Calculated properties

According to r²SCAN with HSE06 band edges, a P atom occupying an O lattice site (P_O) in cubic In₂O₃ (in the growth environment that most promotes this defect) (remark: further charges may be stable) has a formation energy in the 0 charge state with the Fermi level at the valence band maximum of 4.03 eV and a formation energy in the -1 charge state with the Fermi level at the valence band maximum of 7.21 eV.